Calculated properties

[r²SCAN] Lu2HfO5 (P-1): density = 9.88 g/cm³, energy above competing phases = 32 meV/atom, cohesive energy = 7.48 eV/atom
[GGA-PBE] RbLuSe2 (R-3m): density = 5.79 g/cm³, energy above competing phases = -152 meV/atom, cohesive energy = 4.23 eV/atom
[GGA-PBE] TaV2Al3Si3 (C2): density = 5.69 g/cm³, energy above competing phases = 107 meV/atom, cohesive energy = 5.08 eV/atom, states at Fermi level = 0.57 per eV per atom
[r²SCAN+U] Ba2CoFeO6 (Cc): density = 6.19 g/cm³
[r²SCAN] SOCl2·H2O (P21): density = 1.80 g/cm³, energy above competing phases = 47 meV/atom, cohesive energy = 3.08 eV/atom
[r²SCAN+U] ordered Na0.75Li1.25FeO3 (C2): density = 3.85 g/cm³, energy above competing phases = 4 meV/atom
[GGA-PBE] Cs3NbSn5 (Cmcm): density = 4.73 g/cm³, energy above competing phases = 70 meV/atom, cohesive energy = 2.97 eV/atom, states at Fermi level = 0.50 per eV per atom
[GGA-PBE] Ti2WB6 (P6/mmm): density = 7.40 g/cm³, energy above competing phases = 29 meV/atom, cohesive energy = 7.07 eV/atom, states at Fermi level = 0.29 per eV per atom
[r²SCAN] Sr2InTaO6 (I4/m): density = 7.01 g/cm³, energy above competing phases = 7 meV/atom, cohesive energy = 6.07 eV/atom
[rev-vdW-DF2] NaH2S(SeH) (Pmc21): density = 2.10 g/cm³, energy above competing phases = 26 meV/atom
[r²SCAN+rVV10] defect chalcopyrite CdGa2Se4 (I-4): density = 5.28 g/cm³, energy above competing phases = -18 meV/atom, cohesive energy = 3.33 eV/atom [experimental value: density 5.32 g/cm³ (defect chalcopyrite)]
[rev-vdW-DF2] pilsenite (Bi4Te3): density = 8.34 g/cm³, states at Fermi level = 0.05 per eV per atom [experimental value: density 8.45 g/cm³ (pilsenite)]